{"compound": "CeAl2", "space_group": "Fd-3m", "method": "PBE+D3", "elastic constant C33 [GPa]": 170, "elastic constant C44 [GPa]": 43.3, "elastic constant C66 [GPa]": 43.3}
{"compound": "Sc6C2PS3", "space_group": "C2/m", "method": "r²SCAN", "absorption of a small sphere in water (400 to 700 nm) [μm²/μm³]": 10, "absorption of a small sphere in water (700 to 1350 nm) [μm²/μm³]": 5.9}